At the r2SCAN+rVV10 level, the baddeleyite-type HfO2(111)–Ir(001) interface shows an equilibrium interface separation d_eq of 1.77 Å.

At the hybrid DFT (HSE06) level, TlPdF4 in C2/c, monoclinic shows a calculated lowest direct bandgap of 1.86 eV.